Simulation summary

compound & symmetry & method & result \\
\hline
triclinic C$_{28}$H$_{32}$N$_{16}$ & P$\bar{1}$ & r²SCAN+rVV10 & mean Bader charge on carbon atoms 0.20 e; mean Bader charge on hydrogen atoms 0.04 e; mean Bader charge on nitrogen atoms -0.43 e \\
monoclinic scandium zirconium oxide Sc$_3$ZrO & Cm & r2SCAN & mean Bader charge on scandium atoms 1.06 e; mean Bader charge on zirconium atoms -1.65 e; mean Bader charge on oxygen atoms -1.54 e \\